Calculated properties

| crystal | space group | system | functional | result |
|---|---|---|---|---|
| monoclinic NbMo4 (110) | C2/m | terminated by Mo over Mo and Nb | r2SCAN meta-GGA | outward relaxation of surface Mo atoms relative to the slab center -0.20 Å |
| trigonal Zr6N (10-10) | P-31m | terminated by 2 Zr over Zr2N | r2SCAN meta-GGA | outward relaxation of surface Zr atoms relative to the slab center -0.12 Å |